Computed values

According to PET-OMAD-S+D3(BJ) (machine-learned potential), Te₂Se (space group R3m) has a unit cell volume (hexagonal axes, 9 atoms) of 243.5 Å³.
According to r2SCAN, Al3BP4 (space group P-4m2) has a unit cell volume (8 atoms) of 145.7 Å³.
At the PBEsol level, KLiSe₆At₂ (space group R3) shows a cell volume V (hexagonal axes) of 1071 Å³, a number of formula units Z of 3 and a volume per atom of 35.69 Å³.
At the r2SCAN level, NiAuTe (space group F-43m) shows a unit cell volume of 228.1 Å³ and a number of formula units Z of 4.
According to vdW-DF-cx, CoPS₃ (space group C2/m) has a cell volume V (Z = 4) of 340.8 Å³.
At the PBE level, In2AlAs3 (space group P3m1) shows a cell volume (Z = 1) of 164.9 Å³.
According to HSE06, Ba₂ZnO₂Br₂ (space group C2/m) has a cell volume V of 354.2 Å³ and a number of formula units Z of 2.
According to MS1, Hg₅Se₂Te₃ (space group R3m) has a volume of the conventional unit cell (hexagonal axes) of 976.6 Å³ and a number of formula units Z of 3.